Calculated properties

trigonal selenium, under uniaxial strain of +0.75% in the [1-100] direction by rVV10 (remark: doubtful: it relaxed to a cell whose proportions differ from the given one's by over 8%) => wavenumber of the lowest-lying optical phonon at the Brillouin zone centre (negative if imaginary) 112.8 cm^-1
tetragonal SrRhIrSn2 (P4/nmm) by DFT (r2SCAN) => volume per atom 22.2 A^3/atom
orthorhombic MoIr3 (Pmmn) by DFT (r2SCAN) => V_zz(Mo) 1.92 ×10²¹ V/m², Mo quadrupolar coupling constant C_Q (absolute value) 1.02 MHz, maximum molybdenum nuclear quadrupole resonance (NQR) frequency 0.306 MHz
Eu2HoTaO6 (P21/c) by DFT (r2SCAN) => minimum tantalum–oxygen bond distance d_min 2.00 Å, minimum holmium–oxygen bond distance d_min 2.23 Å, minimum europium–oxygen bond distance d_min 2.46 Å
BaLaAs2Se6 (P21/c) by r2SCAN+rVV10 => heat of formation -1.20 eV per atom
orthorhombic FeRu6Ga5 (Cmmm) by DFT (r2SCAN) => heat of formation -0.29 eV per atom
BaRu(BO3)2 (R-3c) by DFT (r2SCAN) => splitting between the top valence band and the next same-spin band 0.62 eV
tetragonal HgCoBr4 (P-42c) by r2SCAN+U+rVV10 shifted to the HSE06 gap => static index of refraction (electronic only) 2.00, ε_inf 4.02, index of refraction at 589 nm 2.10, long-wavelength birefringence 0.010, 589 nm birefringence 0.006, V_d 12
cubic In4GeS4 (Pa-3), P_Ge by a hydrogen-like model (on r2SCAN's band mass) (remark: a hydrogen-like estimate) => donor level below the CBM 0.02 eV, trap depth of the deepest defect level, relative to the nearest band edge 0.02 eV
monoclinic Cs2RuF8 (C2/m) by r2SCAN shifted to the HSE06 gap => static index of refraction (electronic only) 1.55, ε_inf 2.40, index of refraction at 589 nm 1.58, long-wavelength birefringence 0.120, 589 nm birefringence 0.144, V_d 23
cubic Ho5Th3Os2Al2 (F-43m) by DFT (r2SCAN) => bulk modulus K 75 GPa
orthorhombic UMn2 (Cmcm) by hybrid DFT (HSE06) => computed band gap 0.00 eV [lab value: UMn2 (MgCu2 type, Fd-3m): band gap = 0 eV (metallic, no gap)]
tetragonal Fe2NiIr6 (P4_2/mnm) by DFT (r2SCAN) => DOS(E_F) 0.79 per eV per atom
tetragonal CoRhPt (I4mm) by DFT (r2SCAN) => DOS(E_F) 0.64 per eV per atom
monoclinic silver selenite (P2_1/c) by r2SCAN+rVV10 => ρ_calc 6.75 g/cm³, energy above the convex hull of competing phases -76 meV/atom, energy of cohesion 3.52 eV per atom [lab value: density = 5.93 g/cm³ (298 K)]
triclinic Hf7ZrO16 (P-1), Al_Zr by hybrid DFT (HSE06) => (-/+) thermodynamic transition level above the valence band edge 0.95 eV, (-/+) thermodynamic transition level below the conduction band edge 4.63 eV